DFT results

Compound; Symmetry; Theory; Remark; Result
cesium calcium erbium bromide CsCaErBr₆; P312, No. 149; r²SCAN+rVV10; -; unit cell volume (Z = 1) 361.4 Å³
Mg2HgZn5Se8; P3m1; HSE06 hybrid DFT; -; "unit cell volume 395.1 Å³; number of formula units Z 1; volume per atom 24.70 Å³"
In4Ga2P3As3; Cm; r2SCAN meta-GGA; -; unit cell volume (Z = 2) 602.2 Å³
aluminum rhodium oxide AlRh₂O₆; P4₂/mnm, No. 136; r2SCAN meta-GGA; -; unit cell volume (18 atoms) 177.7 Å³
Cd4In6O12Te; I-43m; DFT (PBEsol); -; "unit cell volume 917.1 Å³; number of atoms in the cell 46"
lead cadmium selenide Pb₄CdSe₅; R3̄m, No. 166; PET-MAD-S 1.6 (machine-learned potential); -; "unit cell volume (hexagonal axes) 844.0 Å³; number of formula units Z 3; volume per atom 28.13 Å³"
Ce4Pt3GeIn2; Amm2; r2SCAN meta-GGA; -; unit cell volume (Z = 2) 464.6 Å³
CsCl-type YAg; -; r2SCAN meta-GGA; -; unit cell volume (Z = 1) 47.64 Å³
AlB₃N₂P₂; R3m, No. 160; MACE-MPA-0 (machine-learned potential); -; unit cell volume (hexagonal axes, 24 atoms) 236.9 Å³
titanium iridium silicide TiIrSi; Pnma, No. 62; r2SCAN meta-GGA; -; unit cell volume (Z = 4) 173.5 Å³
lead selenide Pb₂Se₃; C2/c, No. 15; PET-OMAD-S (machine-learned potential); doubtful: it relaxed to a cell whose proportions differ from the given one's by over 8%; "unit cell volume 544.3 Å³; number of formula units Z 4"
V-Cr compound VCr; Pm3̄m, No. 221; r2SCAN meta-GGA; -; unit cell volume (Z = 1) 24.24 Å³
magnesium zinc tin oxide MgZnSnO₄; Imma, No. 74; DFT (PBEsol); -; unit cell volume (Z = 4) 319.0 Å³
Hf-W compound Hf₄W; I4/m, No. 87; GAM; -; "unit cell volume (Z = 2) 211.5 Å³; volume per atom 21.15 Å³"
Bi₂O₂S; I4/mmm, No. 139; DFT (PBEsol); -; unit cell volume (10 atoms) 174.3 Å³
scandium telluride ScTe₂; P1̄, No. 2; DFT-LDA; -; unit cell volume (Z = 2) 167.5 Å³
ScPt2Al; Fm-3m; BEEF-vdW; -; "unit cell volume (16 atoms) 263.8 Å³; volume per atom 16.48 Å³"
As₂O₃; Pna2₁, No. 33; r2SCAN meta-GGA; -; "unit cell volume 332.6 Å³; number of atoms in the cell 20"
Sc₃₁As₁₀S₃₀; P1, No. 1; r²SCAN+rVV10; -; "unit cell volume 1465 Å³; number of atoms in the cell 71; volume per atom 20.64 Å³"
ordered InTe₀.₅S₀.₅; P4/mmm, No. 123; DFT (PBE); -; unit cell volume (4 atoms) 109.8 Å³
Be₃SeS₂; Cmc2₁, No. 36; HSE06 hybrid DFT; -; "unit cell volume 364.3 Å³; number of atoms in the cell 24"
WSeS; P3̄m1, No. 164; rev-vdW-DF2; -; unit cell volume (6 atoms) 115.7 Å³
tungsten sulfide WS₂; P6₃/mmc, No. 194; GFN1-xTB (tight binding); -; "unit cell volume 102.5 Å³; number of formula units Z 2"
C17Fe5PdO16; P-1; PET-OMat-S+D3(BJ) (machine-learned potential); -; "unit cell volume 1174 Å³; number of formula units Z 2"